We ran r2SCAN on RbCr₃S₅ (rubidium chromium sulfide) (C2/m) and found that its nearest-neighbour bond length d(Cr–S) is 2.35 Å and its nearest-neighbour bond length d(Rb–S) is 3.28 Å.
We ran r2SCAN+rVV10 with HSE06 band edges on an Im3̄m Nb(100)/P4̄2₁m BaSe₃(001) Schottky contact (remark: this method failed a lab check: a barrier's change between two metals on one substrate) and found that its barrier height ΦBn is 1.41 eV and its barrier height ΦBp is 0.450 eV.
When CsTcO₄ (cesium technetium oxide) (Pnma) is calculated with r2SCAN, the modulus of rigidity (G) is 7.3 GPa, the Young modulus is 19.1 GPa, the Poisson ratio (ν) is 0.30, the ρ is 4.02 g cm⁻³, the bulk modulus B is 15.6 GPa and the universal anisotropy factor AU is 0.55.
We ran r2SCAN+rVV10 with HSE06 band edges on a Se vacancy in AuBaLaSe₂Te (Cmcm) (remark: further charges may be stable) and found that its PL FWHM (300 K, electron capture, initial charge +2) is 0.48 eV.
We ran HSE06 on NaYW₂O₈ (sodium yttrium tungsten oxide) (I4̄) and found that its computed band gap is 5.42 eV.
When TiP₄ (titanium phosphide) (C2/c) is calculated with r2SCAN, the shortest P–P distance is 2.19 Å and the nearest-neighbour bond length d(Ti–P) is 2.47 Å.
We ran r2SCAN on Pd₈Ga₂P (palladium gallium phosphide) (P4/mmm) and found that its absorptive part ε2 of the interband dielectric function averaged from 800 to 2500 nm is 37.
When holes in CuNbS3 (Pnma) is calculated with r2SCAN + spin-orbit coupling (remark: The undoped crystal's own electrons and holes change the coefficient by 10 μV/K or more up to 10¹⁹ per cm³ at 600 K and up to 10²⁰ at 900 K, and the second set's often at heavier doping and lower temperature too. Those values hang on the gap, and on giving electrons and holes the same relaxation time. r2SCAN usually makes a gap too narrow), the absolute Seebeck coefficient S(T = 900 K) at doping level N = 1e+18 cm⁻³ is 64 uV/K, the absolute Seebeck coefficient S(T = 900 K) at doping level N = 1e+19 cm⁻³ is 129 uV/K, the absolute Seebeck coefficient S(T = 900 K) at doping level N = 1e+20 cm⁻³ is 307 uV/K and the absolute Seebeck coefficient S(T = 900 K) at doping level N = 1e+21 cm⁻³ is 165 uV/K.
When CoCrO₃ (cobalt chromium oxide) (R3̄) is calculated with r2SCAN+U, the C11 is 398 GPa, the C12 is 143 GPa, the C13 is 161 GPa, the C33 is 367 GPa, the C44 is 172 GPa and the C14 is -18.4 GPa.
When the (001) surface of ZnInAlO4 (Cmcm) (ending in half a plane of In over O) is calculated with r2SCAN, the energy of the lowest unoccupied surface state below the CBM is 0.31 eV and the mean in-plane tensile surface stress is 0.1 N/m.
When interstitial S diffusion in rhombohedral LiO₃Ta (+2 charge state) is calculated with r2SCAN, the barrier to long-range migration in three dimensions is 0.99 eV.
When Be₂GeN₄Si (I4̄) is calculated with r2SCAN, the mean atomic volume is 8.8 Å³ per atom.
We ran r2SCAN+rVV10 with HSE06 band edges on Pnma SrCaSi(001) on R-3c Al2O3(01-12), fit 3 and found that its VBO (SrCaSi − Al₂O₃) is 5.06 eV and its CBO (SrCaSi − Al₂O₃) is -2.30 eV.
When intermetallic TiAgZn₄ (P6/mmm) is calculated with r2SCAN, the real part of the relative permittivity at 633 nm is 1.6 and the optical dielectric constant (imaginary part, 633 nm) is 14.
We ran PBEsol+DMFT on Ti3InO (Cmcm) (at 9 GPa) and found that its computed band gap is 0.00 eV.
When Rb₂KV₂F₇ (rubidium potassium vanadium fluoride) (I4/mmm) is calculated with r2SCAN+U, the nearest-neighbour bond length d(V–F) is 2.07 Å, the nearest-neighbour bond length d(Rb–F) is 2.80 Å and the nearest-neighbour bond length d(K–F) is 2.90 Å.
When a Pb vacancy in Pb₂O₃ (lead oxide) (P2₁/c) (Wyckoff position 4e at (0.39, 0.74, 0.85), chemical potentials fixed by the host's decomposition products) is calculated with r2SCAN with HSE06 band edges (remark: further charges may be stable; From another starting structure this defect rearranged the whole cell, so a lower form exists, its energies are upper limits, and its levels may be wrong), the formation energy in the 0 charge state with the Fermi level at the valence band maximum is 1.68 eV and the formation energy in the -2 charge state with the Fermi level at the valence band maximum is 3.27 eV.
When the Rh(111)/β-gallia-structured Ga₂O₃(100) interface is calculated with r2SCAN+rVV10 with HSE06 band edges, the barrier height ΦBn is 0.802 eV.
We ran r2SCAN on MgZn2-type Cd₂Yb and found that its ħω_max is 22 meV.
When the (11-20) surface of Al5C3N (P63mc) (ending in Al5C3N over Al5C3N, from the bulk band edges) is calculated with HSE06, the surface ionization potential is 4.69 eV.
When PbSeSn₂Te₃Zn (Amm2) is calculated with PBEsol, the bulk modulus B is 33 GPa.
We ran PBEsol on a (100)-oriented film of Ta₃V₂C₅ (tantalum vanadium carbide) (≈9-Å-thick layer, film plane {211} in the underlying cubic frame, outermost Ta exchanged for Hf) and found that its electron work function is 3.66 eV.
When CuPd₂PtO₆ (copper palladium platinum oxide) (Cmmm) is calculated with HSE06, the largest sphere-integrated Cu moment magnitude is 0.76 μ_B and the largest sphere-integrated O moment magnitude is 0.12 μ_B.
When Ga₂In₄Se₃Te₃ (Cm) is calculated with SOGGA, the harmonic average of the effective mass of holes over crystal directions is 0.227 m_0.
When F4̄3m AlAs(110) grown on P4̄m2 AlInAs₂(112) [zincblende (110)] is calculated with r2SCAN+rVV10 with HSE06 band edges (remark: not checked against measurements), the VBO (AlAs − AlInAs₂) is -0.51 eV and the CBO (AlAs − AlInAs₂) is 0.07 eV.
When I₃OW (P4₂/mnm) is calculated with r2SCAN+U+rVV10 and HSE06, the static dielectric constant ε0 is 20.9.
We ran r2SCAN on AsCsO₈V₂ (P3̄) and found that its convex hull distance ΔE_hull is 14 meV atom⁻¹, its E_coh per atom is 5.13 eV per atom and its ρ is 3.76 g cm⁻³.
We ran HSE06 on BiInO₆Te (P3̄1c) and found that its high-frequency dielectric constant is 4.49, its refractive index is 2.12, its birefringence Δn is 0.047, its R (below Eg) is 0.129 and its αe is 15.9 Å³ per formula unit.
We ran r2SCAN+rVV10 on C₂₄H₂₂Cl₆N₆O₄Zn (C2) and found that its nearest-neighbour bond length d(C–H) is 1.08 Å, its nearest-neighbour bond length d(C–N) is 1.31 Å, its shortest C–C distance is 1.38 Å, its nearest-neighbour bond length d(C–O) is 1.41 Å, its nearest-neighbour bond length d(C–Cl) is 1.73 Å and its nearest-neighbour bond length d(Zn–N) is 2.02 Å.
We ran r2SCAN on intermetallic CaYIn (P3m1) and found that its optical reflectivity R at 450 nm is 40 %, its optical reflectivity R at 550 nm is 45 %, its optical reflectivity R at 633 nm is 51 % and its optical reflectivity R at 650 nm is 52 %.
We ran r2SCAN+rVV10 on TiS₅ (titanium sulfide) (Cmcm) and found that its CIELAB lightness is 70, its CIELAB a* (+ red, − green) is -5, its CIE b* is 1 and its C* is 5.
When the (100) face of CaPdGa₂Ge (calcium palladium gallium germanide) (I4mm) (8.2 Å thick) is calculated with HSE06 (remark: doubtful: it includes the strain energy of another functional's geometry), the surface energy γ is 0.92 J/m².